## Mn5O8 (space group C2/m)
r²SCAN+U results
total spin moment: 0.00 μB/formula unit

## InOCl (space group P4/nmm)
HSE06+D3 results
total magnetic moment: 0.00 μB per formula unit

## AlBa2Ge2 (space group C2/m)
r2SCAN meta-GGA results
magnetic moment: 0.00 μB per formula unit

## Ni2HfMgP2 (space group Pmn21)
r2SCAN meta-GGA results
net magnetic moment: 0.00 μB/formula unit

## VLiI3 (space group R3c)
r²SCAN+rVV10 results
magnetic moment: 3.0 μB/formula unit

## LiPO2F2 (space group Pnma)
PBE0 results
total magnetic moment: 0.00 μB per formula unit

## Cr4FeCuS8 (space group F-43m)
DFT (PBE) results
remark: not the ground state
total magnetic moment per formula unit: 14.98 μB

## Zr5Ge3B (space group C2/m)
r2SCAN meta-GGA results
magnetic moment: 0.00 μB per formula unit